Calculated properties

1. triclinic C4H6N2O4 (P-1, triclinic): rVV10 volume of the unit cell (32 atoms) 281.6 Å³
2. monoclinic Be2Cd2SSe3 (Cm, monoclinic): r2SCAN+D3(BJ) volume of the unit cell 338.1 Å³, number of formula units Z 2
3. Ru2ZnSi (P4/mmm): PET-OMat-S (machine-learned potential) volume of the unit cell 52.94 Å³, number of formula units Z 1, volume per atom 13.23 Å³
4. cubic AmP (Fm-3m, cubic): rVV10 volume of the unit cell (Z = 4) 193.6 Å³